Calculated properties

formula; space group; theory; result
Cu2ZrWO6; R-3; PBEsol; "volume of the unit cell (hexagonal axes, Z = 3) 335.2 Å³; volume per atom 11.17 Å³"
Tl2PtBr4Cl2; #139; r2SCAN; "cell volume V 527.8 Å³; number of formula units Z 2; volume per atom 29.32 Å³"
Pd2Au2Zn; #139; r2SCAN; cell volume (10 atoms) 155.4 Å³
cubic HgTe; #216; SCAN; "unit cell volume 273.2 Å³; number of atoms in the cell 8"
B2 PdCu; Pm-3m; PBEsol; "cell volume 25.99 Å³; number of atoms in the cell 2"
InGa3Al2P6; C222; PBEsol; "volume of the unit cell 504.7 Å³; number of formula units Z 2"
Ni2HfO4; P21/c; r2SCAN+U; unit cell volume (Z = 8) 602.6 Å³
Na2PdH5; #123; r2SCAN; volume of the conventional unit cell (8 atoms) 93.20 Å³
B5P; #99; r2SCAN; "cell volume V (Z = 1) 79.98 Å³; volume per atom 13.33 Å³"
beta-brass (CuZn); Pm-3m; MACE-MPA-0 (machine-learned potential); "unit-cell volume (Z = 1) 26.02 Å³; volume per atom 13.01 Å³"
W2Ru2Cu3Ni; #65; PBEsol; unit cell volume (16 atoms) 205.5 Å³
BaCu3SbO5; #17; r2SCAN; "unit cell volume 293.4 Å³; number of formula units Z 2; volume per atom 14.67 Å³"
ScInN2; #166; PET-OMAD-S (machine-learned potential); "volume of the unit cell (hexagonal axes) 284.3 Å³; number of formula units Z 6"
LiCl; #186; PBEsol; "cell volume V (4 atoms) 80.48 Å³; volume per atom 20.12 Å³"
Mn2FeNi5; #47; PBEsol; "cell volume 86.31 Å³; number of atoms in the cell 8"
Au2CuSbSe4; #121; PET-MAD-S 1.6 (machine-learned potential); "unit cell volume 406.1 Å³; number of formula units Z 2; volume per atom 25.38 Å³"
Mg2STe; R3m; HSE06; "unit-cell volume (hexagonal axes) 667.9 Å³; number of atoms in the cell 24"
Cu2Zn2O3; #5; r2SCAN; "volume of the unit cell 178.2 Å³; number of atoms in the cell 14"
Sr2SeBr2; #166; rVV10; conventional cell volume (hexagonal axes, Z = 3) 512.6 Å³
TlHBr; #71; WC; "unit cell volume (Z = 4) 395.6 Å³; volume per atom 32.96 Å³"
ScNiBi2; #129; PET-OMat-S (machine-learned potential); "unit cell volume 180.4 Å³; number of formula units Z 2"
PtSe2O5; #15; r2SCAN+rVV10; "volume of the unit cell 462.1 Å³; number of formula units Z 4"
PuPS4; #2; r2SCAN+rVV10; unit cell volume (Z = 2) 289.7 Å³
Zr2TiO6; #136; HSE06; "unit cell volume 214.1 Å³; number of formula units Z 2"
BaVSe4; #167; r2SCAN; "unit cell volume (hexagonal axes) 2845 Å³; number of atoms in the cell 108; volume per atom 26.34 Å³"
FeGa2; #70; r2SCAN; "conventional cell volume 327.4 Å³; number of formula units Z 8"
gamma-brass Au5Cd8; -; r2SCAN; unit-cell volume (52 atoms) 1000 Å³
orthorhombic CsSnBr3; -; Hartree-Fock; "unit cell volume 899.7 Å³; number of formula units Z 4"
fluorite-type CrO2; Fm-3m; HSE06; "cell volume V (Z = 4) 100.3 Å³; volume per atom 8.359 Å³"
rock-salt NaBr; Fm-3m; PBE; volume of the unit cell (Z = 4) 221.3 Å³
CoPt4; #166; r2SCAN; unit cell volume (hexagonal axes, Z = 3) 219.0 Å³
magnesite (MgCO3); #167; r2SCAN; volume of the conventional unit cell (hexagonal axes, 30 atoms) 276.6 Å³